Crystal & Space group & Method & Result \\
\hline
CaBiO$_{2}$Br & P2$_{1}$/m, #11 & HSE06 hybrid DFT & unit cell volume 212.0 Å³; number of formula units Z 2 \\
ThTe & P6$_{3}$/mmc, #194 & r2SCAN meta-GGA & unit cell volume 126.6 Å³; number of atoms in the cell 4; volume per atom 31.66 Å³ \\
Sc2ZrN2 & R-3m & PET-MAD-S 1.6 (machine-learned potential) & unit cell volume (hexagonal axes, Z = 3) 215.7 Å³ \\
CdZnO2 & P-4m2 & GGA-PBE & unit cell volume 58.25 Å³; number of formula units Z 1 \\
Zr$_{2}$PdBe$_{2}$ & P4/mbm, #127 & r2SCAN meta-GGA & unit cell volume (10 atoms) 153.4 Å³ \\
hcp Mg & - & PW91 & unit cell volume 45.82 Å³; number of atoms in the cell 2 \\
YScO$_{3}$ & Pnma, #62 & GGA-PBE & unit cell volume 250.3 Å³; number of atoms in the cell 20; volume per atom 12.52 Å³ \\
Hg$_{2}$PtI$_{6}$ & P2$_{1}$/c, #14 & r2SCAN+rVV10 & unit cell volume 666.0 Å³; number of formula units Z 2 \\